Computed values

B2 ScIr (Pm-3m) by BEEF-vdW -> magnetic moment 0.00 μ_B/atom
Tl(NO3)3·3H2O (R-3) by r2SCAN+rVV10 -> Vzz at the Tl nucleus -3.38 ×10²¹ V/m², ηQ(Tl) 0.00, Vzz at the N nucleus 0.66 ×10²¹ V/m², ηQ(N) 0.44, N quadrupolar coupling constant CQ (absolute value) 0.328 MHz, highest nuclear quadrupole resonance frequency of nitrogen 0.282 MHz